Calculated properties

At the r2SCAN+U level, MnO$_2$ (manganese oxide) in Pa$\bar{3}$ shows a magnetic moment of 0.00 μB/atom.
According to r2SCAN+rVV10, CuC$_{32}$N$_8$Cl$_{16}$ in C2/m has a magnetic moment of 0.02 μB/atom.
At the r2SCAN+U level, ZnVAs$_2$O$_7$ in P2$_1$/c shows a magnetic moment of 0.09 μB/atom.
At the DFT (r2SCAN) level, Sr$_3$SiO$_5$ in I4/mcm shows a magnetic moment of 0.00 μB/atom.
According to hybrid DFT (HSE06), BaEuAg$_2$Cu$_2$Ge$_4$ in C222 (ε_[001] = +2%, uniaxial) has a magnetic moment of 0.70 μB/atom.
At the DFT (r2SCAN) level, V12ZnSn3 in Pmmm shows a magnetic moment of 0.00 μB/atom.
According to r2SCAN+U, Mg$_7$Fe$_2$O$_9$ (magnesium iron oxide) in Fm$\bar{3}$m (remark: the magnetic order is undecided) has a magnetic moment of 0.44 μB/atom.
At the r2SCAN+rVV10 level, Zn3GaAsS3 in Pmm2 shows a magnetic moment of 0.00 μB/atom.